First-principles data

According to r2SCAN meta-GGA, trigonal Lu3As2Se (No. 164) has a unit cell volume (Z = 1) of 136.7 Å³. According to DFT-LDA, rhombohedral SrPtZn2 (No. 160) has a unit cell volume (hexagonal axes, 12 atoms) of 255.1 Å³. According to rev-vdW-DF2, trigonal W2TaS4Te2 (No. 156) has a unit cell volume of 187.9 Å³ and a number of formula units Z of 1. At the optB86b-vdW level, hexagonal WB4 (No. 194) shows a unit cell volume (Z = 2) of 83.00 Å³. At the PET-MAD-S 1.6 (machine-learned potential) level, tetragonal MgZn2O3 (No. 139) shows a unit cell volume of 115.0 Å³ and a number of atoms in the cell of 12. According to PET-OMat-S (machine-learned potential), tetragonal Ti5Pt4Pd (No. 123) has a unit cell volume (10 atoms) of 155.4 Å³ and a volume per atom of 15.54 Å³. At the MACE-MPA-0+D3(BJ) (machine-learned potential) level, monoclinic In3Ga3P2Sb2As2 (No. 5) shows a unit cell volume of 638.0 Å³ and a number of atoms in the cell of 24. At the r2SCAN+rVV10 level, tetragonal KAu8Ga14 (No. 107) shows a unit cell volume of 881.8 Å³ and a number of formula units Z of 2. At the GFN1-xTB (tight binding) level, rhombohedral Sn2SiGe2 (No. 160) shows a unit cell volume (hexagonal axes) of 818.7 Å³ and a number of atoms in the cell of 30. At the DFT (PBEsol) level, hcp Cd shows a unit cell volume of 41.80 Å³ and a number of atoms in the cell of 2. According to r2SCAN meta-GGA, tetragonal Sc4NiAg3 (No. 123) has a unit cell volume of 150.3 Å³ and a number of formula units Z of 1. At the PET-OMat-S (machine-learned potential) level, orthorhombic TaNbSb2 (No. 44) shows a unit cell volume of 172.4 Å³ and a number of atoms in the cell of 8. At the r2SCAN meta-GGA level, Mo2Co3Si Laves phase shows a unit cell volume of 142.8 Å³, a number of formula units Z of 2 and a volume per atom of 11.90 Å³. At the mBEEF level, tetragonal Zr2MoAu (No. 123) shows a unit cell volume of 75.45 Å³, a number of atoms in the cell of 4 and a volume per atom of 18.86 Å³. At the r2SCAN+D4 level, monoclinic Li2H2SO5 (No. 4) shows a unit cell volume of 198.0 Å³ and a number of formula units Z of 2. According to DFT (PBE), trigonal Ta3Fe8Al (No. 156) has a unit cell volume of 153.8 Å³ and a number of formula units Z of 1. At the PET-OMat-S (machine-learned potential) level, trigonal LaYS3 (No. 156) shows a unit cell volume of 126.1 Å³, a number of atoms in the cell of 5 and a volume per atom of 25.21 Å³. At the r2SCAN meta-GGA level, tetragonal LaAg2O4 (No. 88) shows a unit cell volume of 388.4 Å³ and a number of atoms in the cell of 28. According to DFT (PBE), monoclinic Sc4YN5 (No. 12) has a unit cell volume of 243.9 Å³, a number of atoms in the cell of 20 and a volume per atom of 12.19 Å³. At the DFT (PBE) level, CdHgZnS3 (P3m1) shows a unit cell volume of 146.1 Å³ and a number of atoms in the cell of 6. At the rVV10 level, triclinic C4H5IN2O (No. 2) shows a unit cell volume of 304.4 Å³ and a number of formula units Z of 2. According to DFT (PBEsol), orthorhombic Ba2Si3Ge (No. 44) has a unit cell volume (12 atoms) of 305.4 Å³. At the DFT-LDA level, orthorhombic Hf3O8 (No. 65) shows a unit cell volume of 288.2 Å³, a number of atoms in the cell of 22 and a volume per atom of 13.10 Å³. At the r2SCAN meta-GGA level, tetragonal YAuAl3 (No. 107) shows a unit cell volume (10 atoms) of 193.9 Å³ and a volume per atom of 19.39 Å³.